Computed values

rock-salt HfN (space group Fm-3m) was studied in RPBE, where its conventional cell volume (Z = 4) equals 95.12 Å³ and its volume per atom equals 11.89 Å³.